Computed values

When HgCdSTe [R3m] is calculated with PET-MAD-S 1.6 (machine-learned potential), the bulk modulus is 45 GPa.
We ran r²SCAN on FeNi12Sn3 [P4/mmm, #123] and found that its bulk modulus is 191 GPa.
We ran r2SCAN+rVV10 on C7H3CdNO4 [P2_1/c, #14] and found that its bulk modulus is 27 GPa.
When CoNi [R-3m] is calculated with r²SCAN, the bulk modulus is 222 GPa.
When TaW4Mo4 [I4/mmm, #139] is calculated with r²SCAN, the bulk modulus is 286 GPa.
We ran r²SCAN on TiTaCAs [P6_3mc, #186] and found that its bulk modulus is 206 GPa.
We ran r²SCAN on La3Ag2Al [P4/mmm, #123] and found that its bulk modulus is 53 GPa.
We ran r2SCAN+rVV10 on Ba2BiInS5 [Cmc2_1, #36] and found that its bulk modulus is 46 GPa.
When Cs2AuBi [Cmcm] is calculated with HSE06, the bulk modulus is 12 GPa.
We ran PET-OMAD-S (machine-learned potential) on Hf3NbBi2P2 [P3m1] and found that its bulk modulus is 121 GPa.
When Ti4InC2S [P-6m2, #187] is calculated with SevenNet-l3i5 (machine-learned potential), the bulk modulus is 147 GPa.
When MnSi2 [Cmce, #64] is calculated with r²SCAN, the bulk modulus is 146 GPa.